Within PET-OMAD-S (machine-learned potential), Rb₂PdSSe in #44 is found to have a unit-cell volume (Z = 2) of 271.2 Å³ and a volume per atom of 27.12 Å³.
Cu₂InGaO₄ in #164 was studied in r2SCAN+D3(BJ), where its unit-cell volume equals 97.10 Å³ and its number of formula units Z equals 1.
Within PBEsol, Au₃I₂ClBr₆ in #12 is found to have a unit-cell volume (24 atoms) of 730.4 Å³.
Within MACE-MPA-0 (machine-learned potential), YNi3Zn2 in P6/mmm is found to have a unit-cell volume of 88.89 Å³, a number of formula units Z of 1 and a volume per atom of 14.81 Å³.
Within revTPSS, LiCa₂NTe in #123 is found to have a unit-cell volume (Z = 1) of 102.1 Å³.
Cr₆Ni₁₆Si₇ in #225 was studied in r2SCAN, where its unit-cell volume (Z = 4) equals 1342 Å³.
Ca2CdP2 in P3m1 was studied in SCAN, where its unit-cell volume equals 120.7 Å³ and its number of atoms in the cell equals 5.
ordered Mg₀.₇₅Zn₀.₂₅Se₀.₁₂₅S₀.₆₂₅Te₀.₂₅ in #42 was studied in HSE06, where its unit-cell volume equals 1579 Å³ and its number of atoms in the cell equals 64.
Within r2SCAN+rVV10, HgSn₂As₂ in #166 is found to have a unit-cell volume (hexagonal axes, 15 atoms) of 380.6 Å³.
Mg₂Pd₃Sn₃ in #193 was studied in SevenNet-0 (machine-learned potential), where its unit-cell volume equals 320.2 Å³ and its number of formula units Z equals 2.
Within PBE+D3(BJ), In2Te3 in R-3m is found to have a unit-cell volume (hexagonal axes) of 447.2 Å³, a number of atoms in the cell of 15 and a volume per atom of 29.81 Å³.
cubic barium stannate in #221 was studied in r2SCAN, where its unit-cell volume (Z = 1) equals 70.51 Å³ and its volume per atom equals 14.10 Å³.
Within r2SCAN, Cd₇Se₄Te₃ in #160 is found to have a unit-cell volume (hexagonal axes) of 1056 Å³, a number of formula units Z of 3 and a volume per atom of 25.13 Å³.
ordered Ta₀.₅Nb₀.₅ in #221 was studied in PBEsol, where its unit-cell volume equals 35.14 Å³, its number of atoms in the cell equals 2 and its volume per atom equals 17.57 Å³.
ordered Hf₀.₅Ti₀.₅Si₂ in #22 was studied in PET-OMat-S (machine-learned potential), where its unit-cell volume (24 atoms) equals 366.5 Å³.
α-gallium phosphate in #152 was studied in PBEsol, where its unit-cell volume (Z = 3) equals 233.1 Å³.
Within r2SCAN, HfTaIr₄B₄ in #1 is found to have a unit-cell volume (10 atoms) of 117.3 Å³.
Within PET-OMat-S+D3(BJ) (machine-learned potential), CdHg₃Sb₄S₈Cl₄ in #6 is found to have a unit-cell volume of 467.1 Å³ and a number of formula units Z of 1.
chalcopyrite magnesium silicon arsenide in #122 was studied in PET-OMat-S (machine-learned potential), where its unit-cell volume (16 atoms) equals 385.8 Å³ and its volume per atom equals 24.11 Å³.
Ag₅Ga in #189 was studied in r2SCAN+rVV10, where its unit-cell volume (Z = 1) equals 100.1 Å³ and its volume per atom equals 16.69 Å³.
Sc₄Pd₇Ge₆ in #229 was studied in r2SCAN, where its unit-cell volume equals 564.7 Å³, its number of atoms in the cell equals 34 and its volume per atom equals 16.61 Å³.
Within r2SCAN, Be₂(BF₄)F₃ in #5 is found to have a unit-cell volume (20 atoms) of 251.6 Å³ and a volume per atom of 12.58 Å³.
Hf₄MnFe₃ in #123 was studied in PBEsol, where its unit-cell volume (Z = 1) equals 119.5 Å³.
TlTaW₂Se₆ in #189 was studied in r2SCAN+rVV10, where its unit-cell volume (10 atoms) equals 247.0 Å³.